Simulation summary

Formula; Space group; Functional; Volume of the conventional unit cell (hexagonal axes) [Å³]; Number of atoms in the cell; Volume per atom [Å³]
Co-Os compound Co5Os; R32, no. 155; PET-OMat-S (machine-learned potential); 200.7; 18; 11.15